Computed values

formula  symmetry  theory  result
Pt3AgCd2  P4/mmm  PET-OMAD-S (machine-learned potential)  volume of the conventional unit cell 97.89 Å³; number of atoms in the cell 6; volume per atom 16.32 Å³
Al2GeTe  I-42d  r²SCAN+rVV10  volume of the conventional unit cell 424.0 Å³; number of atoms in the cell 16
ZrWSn2S8  C2/m  r2SCAN  volume of the conventional unit cell (24 atoms) 564.4 Å³
Mg8Ag2Au  C2/m  r2SCAN  volume of the conventional unit cell 440.0 Å³; number of formula units Z 2; volume per atom 20.00 Å³
Ti8CuNi2Pt  I4/mmm  PBEsol  volume of the conventional unit cell (Z = 2) 352.0 Å³
Rh2PbSb  P-6m2  r2SCAN  volume of the conventional unit cell 79.44 Å³; number of atoms in the cell 4
Mg2Sn2SbP3  C2  r²SCANh  volume of the conventional unit cell 431.2 Å³; number of formula units Z 2
Ti2Te  P63/mmc  SOGGA  volume of the conventional unit cell 115.0 Å³; number of formula units Z 2
Mg2Pd3Zn  P4/mmm  r²SCAN+SOC  volume of the conventional unit cell (Z = 1) 90.48 Å³; volume per atom 15.08 Å³
MoB2O6  Pmn21  r²SCAN+U  volume of the conventional unit cell (18 atoms) 216.2 Å³
Sc2Zr3Ge4  P21/c  PBEsol  volume of the conventional unit cell 344.9 Å³; number of formula units Z 2; volume per atom 19.16 Å³
CsLiI2  P-3m1  r2SCAN  volume of the conventional unit cell (4 atoms) 162.5 Å³; volume per atom 40.63 Å³
stannous oxide  P213  PET-OMat-S (machine-learned potential)  volume of the conventional unit cell (8 atoms) 150.2 Å³; volume per atom 18.78 Å³
Cu2ZrBi2  P-3m1  PET-OMAD-S (machine-learned potential)  volume of the conventional unit cell (Z = 1) 113.0 Å³
AlB2-type tantalum diboride  -  r²SCAN+rVV10  volume of the conventional unit cell 27.21 Å³; number of formula units Z 1
Ba4Zr2SnPbO12  I4/mmm  revPBE  volume of the conventional unit cell (40 atoms) 621.4 Å³; volume per atom 15.54 Å³